Q: What does DFT (r2SCAN) give for 197Au Mössbauer spectroscopy of ZrCo4Au (F-43m)?
A: The quadrupole splitting (Au) is 0.00 mm/s.